Q: What does r2SCAN+U give for MnCd$_{3}$O$_{4}$ (I4/mmm)?
A: The energy relative to the most stable decomposition products is 22 meV atom⁻¹.

Task: estimate the DFT-r2SCAN result for Sn$_{3}$NiY (I4/mmm).
Answer: energy relative to the most stable decomposition products 40 meV atom⁻¹ and density of states at the Fermi level 0.29 per eV per atom

Q: What does r2SCANh give for Sn$_{6}$TiGa$_{16}$NiO$_{40}$ (P1)?
A: The energy relative to the most stable decomposition products is 106 meV atom⁻¹.

Task: estimate the DFT-r2SCAN result for IrSiSe (P2$_{1}$/c).
Answer: energy relative to the most stable decomposition products -30 meV atom⁻¹

Q: What does r2SCAN+rVV10 give for Sr$_{5}$Te$_{2}$S$_{3}$ (R-3m)?
A: The energy relative to the most stable decomposition products is 40 meV atom⁻¹.

Q: What does r2SCAN+rVV10 give for ZnSnWSe5 (P1)?
A: The energy relative to the most stable decomposition products is 38 meV atom⁻¹ and the density of states at the Fermi level is 0.07 per eV per atom.

Q: What does r2SCAN+U give for Cu$_{2}$La$_{3}$O$_{7}$ (Cmcm)?
A: The energy relative to the most stable decomposition products is 28 meV atom⁻¹.

Task: estimate the DFT-r2SCAN result for AuNaF$_{2}$ (R-3m).
Answer: energy relative to the most stable decomposition products 51 meV atom⁻¹